Simulation summary

zinc-blende ZnO by PBE+D3(BJ) -> cell volume (8 atoms) 97.16 Å³, volume per atom 12.14 Å³
cesium potassium phosphide (CsKP3) in Fmmm, No. 69 by PBEsol -> cell volume (40 atoms) 1259 Å³
Ge2CSn3Si2 in Cm, No. 8 by r²SCAN -> cell volume (Z = 2) 362.3 Å³, volume per atom 22.64 Å³
GaCoNi2 Heusler alloy by r²SCAN -> cell volume (16 atoms) 184.0 Å³
ordered Ge0.75Si0.25 in R3m, No. 160 by PBE -> cell volume (hexagonal axes, 12 atoms) 274.4 Å³
Ca2LiAsO in P4/mmm, No. 123 by HSE06 -> cell volume (Z = 1) 89.54 Å³
BeHg3S4 in P-43m by PET-MAD-S 1.6 (machine-learned potential) -> cell volume (Z = 1) 180.4 Å³
elpasolite ScNaK2F6 in Fm-3m, No. 225 by r²SCAN -> cell volume 600.4 Å³, number of formula units Z 4
nickel gold silicide (NiAu2Si) in I4/mmm, No. 139 by PBEsol -> cell volume 115.5 Å³, number of atoms in the cell 8
Sc5PtBi5PbSr12O36 in P1, No. 1 by r2SCANh -> cell volume 817.2 Å³, number of atoms in the cell 60
C12H10Br2CdN4S4 in P21212, No. 18 by r2SCAN+rVV10 -> cell volume (Z = 2) 887.7 Å³
potassium silver vanadium oxide (KAg11V4O16) in Pbca, No. 61 by revPBE+D3 -> cell volume (128 atoms) 1814 Å³
ScNiGeH in P4/nmm by r²SCAN -> cell volume (8 atoms) 97.68 Å³, volume per atom 12.21 Å³
rhombohedral AgBiSe2 in R-3m by r2SCAN+rVV10 -> cell volume (hexagonal axes) 292.7 Å³, number of formula units Z 3
ordered CoGe0.4Si0.6 in P4/mmm, No. 123 by SevenNet-l3i5 (machine-learned potential) -> cell volume 114.6 Å³, number of atoms in the cell 10
zirconium niobium nitride (ZrNbN2) in P-6m2, No. 187 by LDA -> cell volume 43.51 Å³, number of atoms in the cell 4
RbLiWBr6 in C2/c by r2SCAN+U+rVV10 -> cell volume 1200 Å³, number of atoms in the cell 36
Al2CTe in I-42d by HSE06 -> cell volume (16 atoms) 296.3 Å³, volume per atom 18.52 Å³
SnGeSe2S2 in P1 by rev-vdW-DF2 -> cell volume 330.5 Å³, number of formula units Z 2
C12H15NO2 in P21, No. 4 by r2SCAN+rVV10 -> cell volume (60 atoms) 487.2 Å³, volume per atom 8.120 Å³
alpha-trisilicon tetranitride in P31c, No. 159 by PET-MAD-S 1.6 (machine-learned potential) -> cell volume (Z = 4) 292.1 Å³
intermetallic Pt12PdAu2 in C2/m, No. 12 by PBE -> cell volume 475.8 Å³, number of formula units Z 2
sodium lithium yttrium sulfide (NaLi2Y3S6) in C2/m, No. 12 by r2SCAN+SOC -> cell volume 509.6 Å³, number of atoms in the cell 24, volume per atom 21.23 Å³
magnesium vanadium oxide (Mg4VO5) in C2/m, No. 12 by r2SCAN+U -> cell volume (Z = 2) 189.2 Å³, volume per atom 9.460 Å³
GeSi8 in I41/amd, No. 141 by r²SCAN -> cell volume 733.7 Å³, number of formula units Z 4
indium aluminum antimonide (InAlSb2) in R3m, No. 160 by r²SCAN -> cell volume (hexagonal axes) 773.9 Å³, number of formula units Z 6
K2CuVSe4 in Fddd by PBE -> cell volume (Z = 8) 1836 Å³
Hf2VN2 in C2/m by r²SCAN -> cell volume 249.5 Å³, number of atoms in the cell 20
elemental rhodium (Rh) by PBEsol -> cell volume (4 atoms) 54.14 Å³, volume per atom 13.53 Å³
zirconium tin oxide (Zr5Sn3O) in P63/mcm, No. 193 by r²SCAN -> cell volume 355.5 Å³, number of formula units Z 2
C13H13F3O3S in Cc, No. 9 by r2SCAN+rVV10 -> cell volume (Z = 4) 1325 Å³, volume per atom 10.04 Å³
gallium monoarsenide (GaAs) by PET-MAD-S 1.6+D3(BJ) (machine-learned potential) -> cell volume (8 atoms) 179.6 Å³